Computed values

In₄Se₃ in Pnnm, orthorhombic | HSE06 + spin-orbit coupling | undoped electrical conductivity over relaxation time along the c axis at 300 K: 9e-06 ×10¹⁸ per Ω m s | undoped electrical conductivity over relaxation time along the c axis at 600 K: 0.0073 ×10¹⁸ per Ω m s | undoped electrical conductivity over relaxation time along the c axis at 900 K: 0.094 ×10¹⁸ per Ω m s
Ta₂NiSe₇ in C2/m, monoclinic | r2SCAN + spin-orbit coupling (remark: The undoped crystal's own electrons and holes change the coefficient by 10 μV/K or more up to 10²⁰ per cm³ at 300 K, up to 10²¹ at 600 K and up to 10²¹ at 900 K, and the second set's often at heavier doping and lower temperature too. Those values, of which some even have their sign reversed, hang on the overlap, and on giving electrons and holes the same relaxation time. r2SCAN can close a real gap. HSE06 gives these bands no gap) | σ/τ at zero doping and T = 300 K: 19 ×10¹⁸ per Ω m s | σ/τ at zero doping and T = 600 K: 20 ×10¹⁸ per Ω m s | σ/τ at zero doping and T = 900 K: 22 ×10¹⁸ per Ω m s
Ag3CuS2 in I41/a | r2SCAN + spin-orbit coupling (remark: The undoped crystal's own electrons and holes change the coefficient by 10 μV/K or more up to 10¹⁸ per cm³ at 900 K, and the second set's often at heavier doping and lower temperature too. Those values hang on the gap, and on giving electrons and holes the same relaxation time. r2SCAN usually makes a gap too narrow. HSE06 gives these bands a gap of 1.94 eV) | σ/τ at zero doping and T = 900 K: 0.0050 ×10¹⁸ per Ω m s
AgCuHgGeS₄ in I4̄, tetragonal | HSE06 + spin-orbit coupling | intrinsic a-axis conductivity normalised by the relaxation time τ at 600 K: 0.00023 ×10¹⁸ per Ω m s | intrinsic a-axis conductivity normalised by the relaxation time τ at 900 K: 0.013 ×10¹⁸ per Ω m s | undoped electrical conductivity over relaxation time along the c axis at 600 K: 0.00022 ×10¹⁸ per Ω m s | undoped electrical conductivity over relaxation time along the c axis at 900 K: 0.012 ×10¹⁸ per Ω m s
Cu₂HgSnTe₃Se in Cm, monoclinic | HSE06 + spin-orbit coupling | σ/τ in the direction of maximum conductivity at zero doping and T = 300 K: 0.044 ×10¹⁸ per Ω m s | σ/τ in the direction of maximum conductivity at zero doping and T = 600 K: 0.60 ×10¹⁸ per Ω m s | σ/τ in the direction of maximum conductivity at zero doping and T = 900 K: 1.9 ×10¹⁸ per Ω m s | intrinsic conductivity per relaxation time σ/τ at 300 K along the second most conductive axis: 0.035 ×10¹⁸ per Ω m s | intrinsic conductivity per relaxation time σ/τ at 600 K along the second most conductive axis: 0.49 ×10¹⁸ per Ω m s | intrinsic conductivity per relaxation time σ/τ at 900 K along the second most conductive axis: 1.6 ×10¹⁸ per Ω m s
Ge4SeS3 in P-1 | HSE06 + spin-orbit coupling | σ/τ in the direction of maximum conductivity at zero doping and T = 900 K: 0.0011 ×10¹⁸ per Ω m s | intrinsic conductivity per relaxation time σ/τ at 900 K along the second most conductive axis: 0.00070 ×10¹⁸ per Ω m s | electrical conductivity divided by relaxation time (undoped, third-best conducting axis, 900 K): 0.00054 ×10¹⁸ per Ω m s
marcasite-type FeP₂ in Pnnm, orthorhombic | HSE06 + spin-orbit coupling | intrinsic a-axis conductivity normalised by the relaxation time τ at 900 K: 0.00092 ×10¹⁸ per Ω m s | undoped conductivity σ along lattice vector b divided by scattering time τ at 900 K: 0.0014 ×10¹⁸ per Ω m s | undoped electrical conductivity over relaxation time along the c axis at 900 K: 0.0010 ×10¹⁸ per Ω m s
SrYAgSeS₂ in Cmcm, orthorhombic | r2SCAN + spin-orbit coupling | σ/τ at zero doping and T = 900 K: 4.7e-05 ×10¹⁸ per Ω m s
Bi₂SeS₂ in Immm, orthorhombic | r2SCAN + spin-orbit coupling (remark: The undoped crystal's own electrons and holes change the coefficient by 10 μV/K or more up to 10¹⁹ per cm³ at 600 K and up to 10²⁰ at 900 K, and the second set's often at heavier doping and lower temperature too. Those values, of which some even have their sign reversed, hang on the gap, and on giving electrons and holes the same relaxation time. r2SCAN usually makes a gap too narrow. HSE06 gives these bands a gap of 0.41 eV) | undoped electrical conductivity over relaxation time along the c axis at 300 K: 0.0018 ×10¹⁸ per Ω m s | undoped electrical conductivity over relaxation time along the c axis at 600 K: 0.16 ×10¹⁸ per Ω m s | undoped electrical conductivity over relaxation time along the c axis at 900 K: 0.98 ×10¹⁸ per Ω m s
BaLaAuTe₃ in Cmcm, orthorhombic | HSE06 + spin-orbit coupling | intrinsic a-axis conductivity normalised by the relaxation time τ at 600 K: 7.3e-05 ×10¹⁸ per Ω m s | intrinsic a-axis conductivity normalised by the relaxation time τ at 900 K: 0.0057 ×10¹⁸ per Ω m s | undoped conductivity σ along lattice vector b divided by scattering time τ at 600 K: 2.8e-05 ×10¹⁸ per Ω m s | undoped conductivity σ along lattice vector b divided by scattering time τ at 900 K: 0.0024 ×10¹⁸ per Ω m s | undoped electrical conductivity over relaxation time along the c axis at 600 K: 3.4e-05 ×10¹⁸ per Ω m s | undoped electrical conductivity over relaxation time along the c axis at 900 K: 0.0028 ×10¹⁸ per Ω m s
Ag₆GeO₄(SO₄) in I4₁/amd, tetragonal | r2SCAN + spin-orbit coupling (remark: The undoped crystal's own electrons and holes change the coefficient by 10 μV/K or more up to 10²⁰ per cm³ at 300 K, up to 10²⁰ at 600 K and up to 10²¹ at 900 K, and the second set's often at heavier doping and lower temperature too. Those values, of which some even have their sign reversed, hang on the gap, and on giving electrons and holes the same relaxation time. r2SCAN can close a real gap. HSE06 gives these bands a gap of 0.78 eV) | intrinsic a-axis conductivity normalised by the relaxation time τ at 300 K: 1.2 ×10¹⁸ per Ω m s | intrinsic a-axis conductivity normalised by the relaxation time τ at 600 K: 3.1 ×10¹⁸ per Ω m s | intrinsic a-axis conductivity normalised by the relaxation time τ at 900 K: 5.3 ×10¹⁸ per Ω m s | undoped electrical conductivity over relaxation time along the c axis at 600 K: 3.5 ×10¹⁸ per Ω m s | undoped electrical conductivity over relaxation time along the c axis at 900 K: 6.3 ×10¹⁸ per Ω m s
Ag₂HgSiSe₃S in Cm, monoclinic | HSE06 + spin-orbit coupling | σ/τ at zero doping and T = 600 K: 3.3e-05 ×10¹⁸ per Ω m s | σ/τ at zero doping and T = 900 K: 0.0034 ×10¹⁸ per Ω m s
ThGeSe in I4/mmm | r2SCAN + spin-orbit coupling (remark: The undoped crystal's own electrons and holes change the coefficient by 10 μV/K or more up to 10²¹ per cm³ at 300 K, up to 10²¹ at 600 K and up to 10²¹ at 900 K, and the second set's often at heavier doping and lower temperature too. Those values hang on the overlap, and on giving electrons and holes the same relaxation time. r2SCAN can close a real gap) | intrinsic a-axis conductivity normalised by the relaxation time τ at 300 K: 310 ×10¹⁸ per Ω m s | intrinsic a-axis conductivity normalised by the relaxation time τ at 600 K: 320 ×10¹⁸ per Ω m s | intrinsic a-axis conductivity normalised by the relaxation time τ at 900 K: 360 ×10¹⁸ per Ω m s | undoped electrical conductivity over relaxation time along the c axis at 300 K: 23 ×10¹⁸ per Ω m s | undoped electrical conductivity over relaxation time along the c axis at 600 K: 22 ×10¹⁸ per Ω m s | undoped electrical conductivity over relaxation time along the c axis at 900 K: 22 ×10¹⁸ per Ω m s
Cu₂MgGeSe₄ in I4̄2m, tetragonal | HSE06 + spin-orbit coupling | σ/τ at zero doping and T = 600 K: 5.5e-05 ×10¹⁸ per Ω m s | σ/τ at zero doping and T = 900 K: 0.0043 ×10¹⁸ per Ω m s
Mo2SeS3 in P-6m2 | r2SCAN + spin-orbit coupling (remark: The undoped crystal's own electrons and holes change the coefficient by 10 μV/K or more up to 10¹⁹ per cm³ at 900 K, and the second set's often at heavier doping and lower temperature too. Those values hang on the gap, and on giving electrons and holes the same relaxation time. r2SCAN usually makes a gap too narrow) | σ/τ at zero doping and T = 600 K: 0.0025 ×10¹⁸ per Ω m s | σ/τ at zero doping and T = 900 K: 0.067 ×10¹⁸ per Ω m s
GeTe in Pnma | r2SCAN + spin-orbit coupling (remark: The undoped crystal's own electrons and holes change the coefficient by 10 μV/K or more up to 10¹⁹ per cm³ at 600 K and up to 10²⁰ at 900 K, and the second set's often at heavier doping and lower temperature too. Those values, of which some even have their sign reversed, hang on the gap, and on giving electrons and holes the same relaxation time. r2SCAN usually makes a gap too narrow. HSE06 gives these bands a gap of 0.48 eV) | σ/τ at zero doping and T = 300 K: 0.014 ×10¹⁸ per Ω m s | σ/τ at zero doping and T = 600 K: 0.53 ×10¹⁸ per Ω m s | σ/τ at zero doping and T = 900 K: 2.3 ×10¹⁸ per Ω m s
Cu2ZrTeS2 in C2/m | r2SCAN + spin-orbit coupling (remark: The undoped crystal's own electrons and holes change the coefficient by 10 μV/K or more up to 10¹⁹ per cm³ at 600 K and up to 10¹⁹ at 900 K, and the second set's often at heavier doping and lower temperature too. Those values hang on the gap, and on giving electrons and holes the same relaxation time. r2SCAN usually makes a gap too narrow. HSE06 gives these bands a gap of 0.65 eV) | σ/τ in the direction of maximum conductivity at zero doping and T = 300 K: 0.039 ×10¹⁸ per Ω m s | σ/τ in the direction of maximum conductivity at zero doping and T = 600 K: 1.2 ×10¹⁸ per Ω m s | σ/τ in the direction of maximum conductivity at zero doping and T = 900 K: 4.6 ×10¹⁸ per Ω m s | intrinsic conductivity per relaxation time σ/τ at 300 K along the second most conductive axis: 0.0082 ×10¹⁸ per Ω m s | intrinsic conductivity per relaxation time σ/τ at 600 K along the second most conductive axis: 0.25 ×10¹⁸ per Ω m s | intrinsic conductivity per relaxation time σ/τ at 900 K along the second most conductive axis: 0.95 ×10¹⁸ per Ω m s
Cd₄BeTe₅ in I4̄, tetragonal | HSE06 + spin-orbit coupling | intrinsic a-axis conductivity normalised by the relaxation time τ at 900 K: 0.00011 ×10¹⁸ per Ω m s | undoped electrical conductivity over relaxation time along the c axis at 900 K: 0.00011 ×10¹⁸ per Ω m s
SrNb₈O₁₄ in Pbam, orthorhombic | r2SCAN + spin-orbit coupling (remark: The undoped crystal's own electrons and holes change the coefficient by 10 μV/K or more up to 10¹⁸ per cm³ at 300 K, up to 10²⁰ at 600 K and up to 10²¹ at 900 K, and the second set's often at heavier doping and lower temperature too. Those values, of which some even have their sign reversed, hang on the gap, and on giving electrons and holes the same relaxation time. r2SCAN usually makes a gap too narrow. HSE06 gives these bands a gap of 0.92 eV) | σ/τ at zero doping and T = 300 K: 0.0025 ×10¹⁸ per Ω m s | σ/τ at zero doping and T = 600 K: 0.29 ×10¹⁸ per Ω m s | σ/τ at zero doping and T = 900 K: 1.6 ×10¹⁸ per Ω m s
WMo2Se4S2 in P3m1 | r2SCAN + spin-orbit coupling (remark: The undoped crystal's own electrons and holes change the coefficient by 10 μV/K or more up to 10¹⁹ per cm³ at 900 K, and the second set's often at heavier doping and lower temperature too. Those values hang on the gap, and on giving electrons and holes the same relaxation time. r2SCAN usually makes a gap too narrow. HSE06 gives these bands a gap of 1.13 eV) | σ/τ at zero doping and T = 600 K: 0.0023 ×10¹⁸ per Ω m s | σ/τ at zero doping and T = 900 K: 0.054 ×10¹⁸ per Ω m s
ZnO in R3m, rhombohedral | r2SCAN + spin-orbit coupling (remark: The undoped crystal's own electrons and holes change the coefficient by 10 μV/K or more up to 10¹⁸ per cm³ at 900 K, and the second set's often at heavier doping and lower temperature too. Those values hang on the gap, and on giving electrons and holes the same relaxation time. r2SCAN usually makes a gap too narrow. HSE06 gives these bands a gap of 2.47 eV) | σ/τ at zero doping and T = 900 K: 0.0062 ×10¹⁸ per Ω m s
BaLaCuTeS2 in Cmcm | r2SCAN + spin-orbit coupling (remark: The undoped crystal's own electrons and holes change the coefficient by 10 μV/K or more up to 10¹⁸ per cm³ at 900 K, and the second set's often at heavier doping and lower temperature too. Those values hang on the gap, and on giving electrons and holes the same relaxation time. r2SCAN usually makes a gap too narrow. HSE06 gives these bands a gap of 1.60 eV) | σ/τ at zero doping and T = 600 K: 6.6e-05 ×10¹⁸ per Ω m s | σ/τ at zero doping and T = 900 K: 0.0052 ×10¹⁸ per Ω m s
Hg₂BeTe₃ in Cmc2₁, orthorhombic | r2SCAN + spin-orbit coupling (remark: The undoped crystal's own electrons and holes change the coefficient by 10 μV/K or more up to 10¹⁸ per cm³ at 900 K, and the second set's often at heavier doping and lower temperature too. Those values hang on the gap, and on giving electrons and holes the same relaxation time. r2SCAN usually makes a gap too narrow. HSE06 gives these bands a gap of 0.93 eV) | undoped electrical conductivity over relaxation time along the c axis at 300 K: 6.7e-06 ×10¹⁸ per Ω m s | undoped electrical conductivity over relaxation time along the c axis at 600 K: 0.0061 ×10¹⁸ per Ω m s | undoped electrical conductivity over relaxation time along the c axis at 900 K: 0.069 ×10¹⁸ per Ω m s
La₂N₂Se in C2/c, monoclinic | HSE06 + spin-orbit coupling | σ/τ at zero doping and T = 900 K: 0.0052 ×10¹⁸ per Ω m s
SnS in Cmcm, orthorhombic | HSE06 + spin-orbit coupling | intrinsic a-axis conductivity normalised by the relaxation time τ at 900 K: 0.0036 ×10¹⁸ per Ω m s | undoped conductivity σ along lattice vector b divided by scattering time τ at 900 K: 0.0046 ×10¹⁸ per Ω m s | undoped electrical conductivity over relaxation time along the c axis at 900 K: 0.0021 ×10¹⁸ per Ω m s
Cd₂P₃I in C2/c, monoclinic | HSE06 + spin-orbit coupling | σ/τ in the direction of maximum conductivity at zero doping and T = 900 K: 0.00016 ×10¹⁸ per Ω m s | intrinsic conductivity per relaxation time σ/τ at 900 K along the second most conductive axis: 0.00012 ×10¹⁸ per Ω m s | electrical conductivity divided by relaxation time (undoped, third-best conducting axis, 900 K): 8.5e-05 ×10¹⁸ per Ω m s
Cd₄TeSe₃ in Pmm2, orthorhombic | HSE06 + spin-orbit coupling | intrinsic a-axis conductivity normalised by the relaxation time τ at 600 K: 5.2e-05 ×10¹⁸ per Ω m s | intrinsic a-axis conductivity normalised by the relaxation time τ at 900 K: 0.0041 ×10¹⁸ per Ω m s | undoped conductivity σ along lattice vector b divided by scattering time τ at 600 K: 3.7e-05 ×10¹⁸ per Ω m s | undoped conductivity σ along lattice vector b divided by scattering time τ at 900 K: 0.0030 ×10¹⁸ per Ω m s | undoped electrical conductivity over relaxation time along the c axis at 600 K: 4e-05 ×10¹⁸ per Ω m s | undoped electrical conductivity over relaxation time along the c axis at 900 K: 0.0033 ×10¹⁸ per Ω m s
Zr₂TiSe₆ in C2/m, monoclinic | HSE06 + spin-orbit coupling | σ/τ at zero doping and T = 300 K: 0.00035 ×10¹⁸ per Ω m s | σ/τ at zero doping and T = 600 K: 0.097 ×10¹⁸ per Ω m s | σ/τ at zero doping and T = 900 K: 0.83 ×10¹⁸ per Ω m s
InSiTe3 in P-31m | HSE06 + spin-orbit coupling | intrinsic a-axis conductivity normalised by the relaxation time τ at 600 K: 0.0025 ×10¹⁸ per Ω m s | intrinsic a-axis conductivity normalised by the relaxation time τ at 900 K: 0.067 ×10¹⁸ per Ω m s | undoped electrical conductivity over relaxation time along the c axis at 600 K: 0.0018 ×10¹⁸ per Ω m s | undoped electrical conductivity over relaxation time along the c axis at 900 K: 0.056 ×10¹⁸ per Ω m s
BiI₃ in P3̄1m, trigonal | r2SCAN + spin-orbit coupling (remark: The undoped crystal's own electrons and holes change the coefficient by 10 μV/K or more up to 10¹⁸ per cm³ at 900 K, and the second set's often at heavier doping and lower temperature too. Those values hang on the gap, and on giving electrons and holes the same relaxation time. r2SCAN usually makes a gap too narrow. HSE06 gives these bands a gap of 1.53 eV) | intrinsic a-axis conductivity normalised by the relaxation time τ at 900 K: 0.0034 ×10¹⁸ per Ω m s | undoped electrical conductivity over relaxation time along the c axis at 900 K: 0.0019 ×10¹⁸ per Ω m s
Y₂SnTe₄ in C2/m, monoclinic | HSE06 + spin-orbit coupling | σ/τ at zero doping and T = 600 K: 0.0033 ×10¹⁸ per Ω m s | σ/τ at zero doping and T = 900 K: 0.076 ×10¹⁸ per Ω m s
chalcopyrite CdSnAs₂ | r2SCAN + spin-orbit coupling (remark: The undoped crystal's own electrons and holes change the coefficient by 10 μV/K or more up to 10¹⁹ per cm³ at 300 K, up to 10¹⁹ at 600 K and up to 10²⁰ at 900 K, and the second set's often at heavier doping and lower temperature too. Those values, of which some even have their sign reversed, hang on the gap, and on giving electrons and holes the same relaxation time. r2SCAN usually makes a gap too narrow. HSE06 gives these bands a gap of 0.25 eV) | σ/τ at zero doping and T = 300 K: 0.34 ×10¹⁸ per Ω m s | σ/τ at zero doping and T = 600 K: 1.0 ×10¹⁸ per Ω m s | σ/τ at zero doping and T = 900 K: 2.0 ×10¹⁸ per Ω m s